* Y3CrO6 in R-3, at 600 K: r2SCAN+U median mean free path of heat-carrying phonons 48 nm, median group speed of heat-conducting phonon modes 3.5 km s⁻¹, median lifetime of the phonons responsible for heat conduction 12 ps
* AgInGeSe4 in I-4, at 300 K: r2SCAN+rVV10 median mean free path of heat-carrying phonons 49 nm, median group speed of heat-conducting phonon modes 1.4 km s⁻¹, median lifetime of the phonons responsible for heat conduction 28 ps
* triclinic SrMgNi(PO₄)₂ in P-1, at 600 K: r2SCAN+U median mean free path of heat-carrying phonons 11 nm, median group speed of heat-conducting phonon modes 3.3 km s⁻¹, median lifetime of the phonons responsible for heat conduction 3.1 ps
* ZnAlAsSe in R3m, at 600 K: r²SCAN median mean free path of heat-carrying phonons 42 nm, median group speed of heat-conducting phonon modes 2.5 km s⁻¹, median lifetime of the phonons responsible for heat conduction 17 ps
* Ga2SeS in P-3m1, at 600 K: r2SCAN+rVV10 median mean free path of heat-carrying phonons 44 nm, median group speed of heat-conducting phonon modes 2.3 km s⁻¹, median lifetime of the phonons responsible for heat conduction 16 ps
* trigonal BiPtSbO₆ in P-31c, at 600 K: r²SCAN median mean free path of heat-carrying phonons 15 nm, median group speed of heat-conducting phonon modes 2.2 km s⁻¹, median lifetime of the phonons responsible for heat conduction 7.5 ps
* orthorhombic magnesium mercury sulfide MgHg₂S₃ in Imm2, at 300 K: r2SCAN+rVV10 median mean free path of heat-carrying phonons 7.1 nm, median group speed of heat-conducting phonon modes 2.0 km s⁻¹, median lifetime of the phonons responsible for heat conduction 2.1 ps
* rhombohedral MnHf₄(PO₄)₆ in R-3, at 300 K: r2SCAN+U median mean free path of heat-carrying phonons 10 nm, median group speed of heat-conducting phonon modes 2.6 km s⁻¹, median lifetime of the phonons responsible for heat conduction 3.7 ps
* rhombohedral Sr₇Hf(BO₃)₆ in R-3, at 300 K: r²SCAN median mean free path of heat-carrying phonons 12 nm, median group speed of heat-conducting phonon modes 2.4 km s⁻¹, median lifetime of the phonons responsible for heat conduction 4.0 ps
* trigonal calcium magnesium arsenide CaMg₂As₂ in P-3m1, at 300 K: r²SCAN median mean free path of heat-carrying phonons 26 nm, median group speed of heat-conducting phonon modes 2.9 km s⁻¹, median lifetime of the phonons responsible for heat conduction 9.5 ps
* orthorhombic calcium iron oxide CaFe₃O₅ in Cmcm, at 300 K: r2SCAN+U median mean free path of heat-carrying phonons 21 nm, median group speed of heat-conducting phonon modes 3.5 km s⁻¹, median lifetime of the phonons responsible for heat conduction 5.3 ps
* cubic barium bismuth aluminum oxide Ba₂BiAlO₆ in Fm-3m, at 600 K: r²SCAN median mean free path of heat-carrying phonons 6.8 nm, median group speed of heat-conducting phonon modes 3.2 km s⁻¹, median lifetime of the phonons responsible for heat conduction 2.7 ps
* Nb2Co2GaSb in I-42d, at 300 K: r²SCAN median mean free path of heat-carrying phonons 54 nm, median group speed of heat-conducting phonon modes 3.1 km s⁻¹, median lifetime of the phonons responsible for heat conduction 16 ps
* tetragonal PdF₂, at 300 K: r²SCAN median mean free path of heat-carrying phonons 24 nm, median group speed of heat-conducting phonon modes 2.2 km s⁻¹, median lifetime of the phonons responsible for heat conduction 8.8 ps
* orthorhombic ErSeI in Pmmn, at 600 K: r2SCAN+rVV10 median mean free path of heat-carrying phonons 6.6 nm, median group speed of heat-conducting phonon modes 1.5 km s⁻¹, median lifetime of the phonons responsible for heat conduction 4.5 ps
* cubic intermetallic MgTiIrAl in F-43m, at 300 K: r²SCAN median mean free path of heat-carrying phonons 40 nm, median group speed of heat-conducting phonon modes 2.9 km s⁻¹, median lifetime of the phonons responsible for heat conduction 15 ps